NaGd2CuS4 (Cmcm) | r2SCAN meta-GGA | unit cell volume (32 atoms) 710.1 Å³
Ta33Zn7 (P21/m) | r2SCAN meta-GGA | unit cell volume 1392 Å³ | number of formula units Z 2
Ca2Rh2In (C2/c) | r2SCAN meta-GGA | unit cell volume 444.0 Å³ | number of formula units Z 4
anti-rutile Ti2N | PET-OMat-S (machine-learned potential) | unit cell volume (6 atoms) 74.65 Å³
TiFeCo3Au (R3m) | MACE-MPA-0 (machine-learned potential) | unit cell volume (hexagonal axes) 232.1 Å³ | number of atoms in the cell 18
SnGe3 (P3m1) | DFT-LDA | unit cell volume 102.1 Å³ | number of formula units Z 1
zircon-type TbAsO4 | r2SCAN meta-GGA | unit cell volume (24 atoms) 317.3 Å³
Bi5S7 (C2/m) | r2SCAN meta-GGA | unit cell volume (Z = 2) 634.1 Å³